DFT results

Calculations on rhombohedral Ba2SrB2O6 [R-3m, #166] with r²SCAN yield a S_vib at 50 K of 26 J/(mol K), a S_vib at 100 K of 81 J/(mol K), a S_vib at 200 K of 178 J/(mol K), a S_vib at 298 K of 250 J/(mol K), a S_vib at 600 K of 403 J/(mol K) and a S_vib at 1000 K of 531 J/(mol K).
Calculations on orthorhombic Cu3Ge with r²SCAN yield a S_vib at 50 K of 13.6 J/(mol K), a S_vib at 100 K of 48.8 J/(mol K), a S_vib at 200 K of 105.6 J/(mol K), a S_vib at 298 K of 142.8 J/(mol K), a S_vib at 600 K of 210.8 J/(mol K) and a S_vib at 1000 K of 261.6 J/(mol K).
With r²SCAN, we obtain for tetragonal Ni4W [I4/m, #87] a S_vib at 50 K of 7.0 J/(mol K), a S_vib at 100 K of 36.5 J/(mol K), a S_vib at 200 K of 97.5 J/(mol K), a S_vib at 298 K of 141.5 J/(mol K), a S_vib at 600 K of 225.0 J/(mol K) and a S_vib at 1000 K of 288.0 J/(mol K).
Calculations on SrCa2V2O8 [R-3] with r²SCAN yield a S_vib at 50 K of 23 J/(mol K), a S_vib at 100 K of 77 J/(mol K), a S_vib at 200 K of 188 J/(mol K), a S_vib at 298 K of 278 J/(mol K), a S_vib at 600 K of 469 J/(mol K) and a S_vib at 1000 K of 627 J/(mol K).
With r2SCAN+rVV10, we obtain for monoclinic As2TeSe2 [C2/m, #12] a S_vib at 50 K of 34.5 J/(mol K), a S_vib at 100 K of 86.0 J/(mol K), a S_vib at 200 K of 159.5 J/(mol K), a S_vib at 298 K of 206.5 J/(mol K), a S_vib at 600 K of 292.0 J/(mol K) and a S_vib at 1000 K of 355.0 J/(mol K).
Calculations on monoclinic CrLi2Cl4 [C2/c, #15] with r2SCAN+U yield a S_vib at 50 K of 21.0 J/(mol K), a S_vib at 100 K of 69.3 J/(mol K), a S_vib at 200 K of 154.7 J/(mol K), a S_vib at 298 K of 216.3 J/(mol K), a S_vib at 600 K of 332.5 J/(mol K) and a S_vib at 1000 K of 420.7 J/(mol K).
With r2SCAN+rVV10, we obtain for tetragonal SnZnCuAgTe4 [I-4, #82] a S_vib at 50 K of 68.0 J/(mol K), a S_vib at 100 K of 156.0 J/(mol K), a S_vib at 200 K of 276.0 J/(mol K), a S_vib at 298 K of 352.0 J/(mol K), a S_vib at 600 K of 488.8 J/(mol K) and a S_vib at 1000 K of 590.4 J/(mol K).
With r2SCAN+rVV10, we obtain for orthorhombic LiNH3I [Cmc21, #36] a S_vib at 50 K of 28.2 J/(mol K), a S_vib at 100 K of 60.6 J/(mol K), a S_vib at 200 K of 108.0 J/(mol K), a S_vib at 298 K of 141.6 J/(mol K), a S_vib at 600 K of 210.0 J/(mol K) and a S_vib at 1000 K of 267.6 J/(mol K).
Calculations on monoclinic BiYO4 [C2/c, #15] with r²SCAN yield a S_vib at 50 K of 9.0 J/(mol K), a S_vib at 100 K of 33.0 J/(mol K), a S_vib at 200 K of 84.6 J/(mol K), a S_vib at 298 K of 127.8 J/(mol K), a S_vib at 600 K of 219.6 J/(mol K) and a S_vib at 1000 K of 292.8 J/(mol K).
With r²SCAN, we obtain for cubic Pb2Hg4O19N6 [Fd-3m, #227] a S_vib at 50 K of 170 J/(mol K), a S_vib at 100 K of 381 J/(mol K), a S_vib at 200 K of 663 J/(mol K), a S_vib at 298 K of 859 J/(mol K), a S_vib at 600 K of 1271 J/(mol K) and a S_vib at 1000 K of 1624 J/(mol K).
With r2SCAN+rVV10, we obtain for trigonal InSiTe3 [P-31m, #162] a S_vib at 50 K of 38.5 J/(mol K), a S_vib at 100 K of 91.0 J/(mol K), a S_vib at 200 K of 161.0 J/(mol K), a S_vib at 298 K of 207.0 J/(mol K), a S_vib at 600 K of 291.0 J/(mol K) and a S_vib at 1000 K of 354.0 J/(mol K).
Calculations on cubic RhPSe [P213, #198] with r²SCAN yield a S_vib at 50 K of 2.7 J/(mol K), a S_vib at 100 K of 15.6 J/(mol K), a S_vib at 200 K of 46.2 J/(mol K), a S_vib at 298 K of 70.8 J/(mol K), a S_vib at 600 K of 119.4 J/(mol K) and a S_vib at 1000 K of 156.9 J/(mol K).
With r2SCAN+U, we obtain for tetragonal Mn2MgO4 a S_vib at 50 K of 3.5 J/(mol K), a S_vib at 100 K of 20.3 J/(mol K), a S_vib at 200 K of 67.9 J/(mol K), a S_vib at 298 K of 113.4 J/(mol K), a S_vib at 600 K of 217.0 J/(mol K) and a S_vib at 1000 K of 301.7 J/(mol K).
Calculations on orthorhombic SmF3 [Pnma, #62] with r²SCAN yield a S_vib at 50 K of 5.6 J/(mol K), a S_vib at 100 K of 24.0 J/(mol K), a S_vib at 200 K of 64.4 J/(mol K), a S_vib at 298 K of 96.8 J/(mol K), a S_vib at 600 K of 161.2 J/(mol K) and a S_vib at 1000 K of 210.8 J/(mol K). Experimentally, SmF3 (phase not stated) has a standard entropy of 119.2 J/(mol K) (298 K).
Calculations on Ba4CuSb3O12 [Im-3m] with r²SCAN yield a S_vib at 50 K of 44 J/(mol K), a S_vib at 100 K of 150 J/(mol K), a S_vib at 200 K of 350 J/(mol K), a S_vib at 298 K of 506 J/(mol K), a S_vib at 600 K of 822 J/(mol K) and a S_vib at 1000 K of 1068 J/(mol K).
With r2SCAN+U, we obtain for Co2Mn3O8 [Pmn21] a S_vib at 50 K of 6 J/(mol K), a S_vib at 100 K of 35 J/(mol K), a S_vib at 200 K of 116 J/(mol K), a S_vib at 298 K of 198 J/(mol K), a S_vib at 600 K of 385 J/(mol K) and a S_vib at 1000 K of 541 J/(mol K).
With r²SCAN, we obtain for cubic TaMnCu6Se8 [F-43m, #216] a S_vib at 50 K of 80 J/(mol K), a S_vib at 100 K of 221 J/(mol K), a S_vib at 200 K of 440 J/(mol K), a S_vib at 298 K of 587 J/(mol K), a S_vib at 600 K of 858 J/(mol K) and a S_vib at 1000 K of 1061 J/(mol K).
With r2SCAN+U, we obtain for monoclinic AuMnO3 [P21/m, #11] a S_vib at 50 K of 7.5 J/(mol K), a S_vib at 100 K of 26.0 J/(mol K), a S_vib at 200 K of 64.5 J/(mol K), a S_vib at 298 K of 98.0 J/(mol K), a S_vib at 600 K of 171.5 J/(mol K) and a S_vib at 1000 K of 232.0 J/(mol K).
With r2SCAN+U, we obtain for spinel Fe2MnO4 a S_vib at 50 K of 4.9 J/(mol K), a S_vib at 100 K of 25.2 J/(mol K), a S_vib at 200 K of 79.1 J/(mol K), a S_vib at 298 K of 128.1 J/(mol K), a S_vib at 600 K of 234.5 J/(mol K) and a S_vib at 1000 K of 320.6 J/(mol K). When it is measured, the standard entropy is 154 J/(mol K) (cubic, 298 K).
With r2SCAN+rVV10, we obtain for γ-In2Se3 a S_vib at 50 K of 36.5 J/(mol K), a S_vib at 100 K of 87.0 J/(mol K), a S_vib at 200 K of 159.0 J/(mol K), a S_vib at 298 K of 205.5 J/(mol K), a S_vib at 600 K of 291.0 J/(mol K) and a S_vib at 1000 K of 354.5 J/(mol K). In experiments on In2Se3 (phase not stated), the standard entropy is 201.3 J/(mol K) (298.15 K).
Calculations on tetragonal VZrGe [I4/mmm, #139] with r²SCAN yield a S_vib at 50 K of 4.2 J/(mol K), a S_vib at 100 K of 21.9 J/(mol K), a S_vib at 200 K of 58.5 J/(mol K), a S_vib at 298 K of 84.9 J/(mol K), a S_vib at 600 K of 135.0 J/(mol K) and a S_vib at 1000 K of 172.5 J/(mol K).
With r²SCAN, we obtain for orthorhombic NiTiSi a S_vib at 50 K of 1.8 J/(mol K), a S_vib at 100 K of 12.9 J/(mol K), a S_vib at 200 K of 42.0 J/(mol K), a S_vib at 298 K of 65.7 J/(mol K), a S_vib at 600 K of 114.0 J/(mol K) and a S_vib at 1000 K of 151.2 J/(mol K).
Calculations on cubic antiperovskite BiSr3N with r2SCAN+rVV10 yield a S_vib at 50 K of 34.0 J/(mol K), a S_vib at 100 K of 84.5 J/(mol K), a S_vib at 200 K of 154.5 J/(mol K), a S_vib at 298 K of 200.0 J/(mol K), a S_vib at 600 K of 284.5 J/(mol K) and a S_vib at 1000 K of 348.0 J/(mol K).
Calculations on MgNiP2O7 [C2] with r2SCAN+U yield a S_vib at 50 K of 10 J/(mol K), a S_vib at 100 K of 40 J/(mol K), a S_vib at 200 K of 109 J/(mol K), a S_vib at 298 K of 172 J/(mol K), a S_vib at 600 K of 318 J/(mol K) and a S_vib at 1000 K of 444 J/(mol K).